Calculated properties

Compound  Symmetry  System  Functional  Remark  Result
TiTe₂ contact to 1L-MoSSe (Se side down)  -  -  r2SCAN+rVV10  -  work of separation without relaxation 0.277 J/m²; interlayer distance 3.627 Å; WF of the contact 5.028 eV; change in vacuum level upon adsorption of the 2D material 0.660 eV
K₃TlNp₂Se₆  C2/m, no. 12  -  r2SCAN+rVV10  -  volume 30.5 A^3/atom
MnPtPaO6  C2/c  -  DFT-r2SCAN  -  hole effective mass along the b axis 1.2 m₀; m_h at 11° to [001] 1.4 m₀; hole mass 11° off the bc-plane normal 3.1 m₀
MnSn2F11  C2  -  r2SCAN+U  -  energy above the convex hull 67 meV per atom; theoretical density 4.67 g/cm³; E_form (SOC) -2.607 eV per atom
Y2Ag3ScS6  C2/m  -  DFT-r2SCAN  -  theoretical density 4.63 g/cm³
Li₃Y₃ZrO₈  C222, no. 21  -  DFT-HSE06  -  computed band-gap energy 5.91 eV
R-3m TlBiS2(01-12) on P63mc ZnS(10-10)  -  -  r2SCAN+rVV10 with HSE06 band edges  -  valence band offset of the film with respect to the substrate 1.08 eV
MgAlTi₆N₈  Fm3̄m, no. 225  wavelength: 633, thickness: 10  DFT-PBEsol  -  minimum principal-axis plasma energy ħω_p,min 5.75 eV; principal plasma energy ratio ħω_p,mid/ħω_p,max 1; reflectance R at λ = 633 nm 30 %; plasmonic quality factor −ε_1/ε_2 at 633 nm 0.27; CIE 1976 lightness (L*) 52; a* (redness/greenness) 16
CsC₂N₅  C2/c, no. 15  conduction electrons  r2SCAN + spin-orbit coupling  The electrons are so heavy that they may hop rather than move in bands, which the calculation assumes  maximum PF/τ at 300 K 7.6 ×10¹⁰ W/(m K² s); maximum PF/τ at 600 K 9.3 ×10¹⁰ W/(m K² s); maximum PF/τ at 900 K 10 ×10¹⁰ W/(m K² s)
RbMn₂Br₆  C2/m, no. 12  -  r2SCAN+U+rVV10  -  net magnetic moment μ 0.00 μB/atom
ZnGa3ON3  P1  -  r2SCAN + spin-orbit coupling  -  thermoelectric power of the undoped crystal at 900 K with density-of-states scattering -908 uV/K
Ba₃AlAs₃  Cmce, no. 64  at 300 K  r2SCAN+rVV10  -  Λ_median of heat-carrying phonons 30 nm; median group speed of heat-conducting phonon modes 1.8 km s⁻¹; median lifetime of heat-carrying phonons 14 ps